Calculated properties

hybrid DFT (HSE06) run on AgCuZnSnS4 in I-42m, tetragonal, random solid solution finished: computed bowing constant of the band gap = 0.49 eV